r²SCAN predicts that In11Ba28 (Imm2, #44) has a net moment of 0.03 μB per atom.